DFT results

Hf4Si3AsTe4 (P-42m) by DFT (r2SCAN) -> total magnetic moment 0.00 μB/formula unit
Bi2GeS4 (R-3m) by HSE06+D3 -> magnetic moment per formula unit 0.00 μB
Mg₃YFeZn (Cmmm, orthorhombic) by DFT (PBE) (remark: another spin order may be lower) -> magnetic moment 1.55 μB/formula unit
infinite-layer LaNiO₂ by PBE+D3 (remark: in its own antiferromagnetic order) -> total magnetic moment 0.00 μB/formula unit
CrGaS₂Cl₂ (Pmm2, orthorhombic) by HSEsol (remark: another spin order may be lower) -> total magnetic moment 3.0 μB per formula unit
SrFe₂OSe₂ (Pmmn, orthorhombic) by DFT (r2SCAN) -> total spin moment 0.00 μB/formula unit
Cs2Mo3Te4 (Pm-3m) by DFT (r2SCAN) -> total spin moment 0.00 μB/formula unit
Mn₄FeAl₅ (C2/m, monoclinic) by DFT (r2SCAN) -> total magnetic moment 0.00 μB/formula unit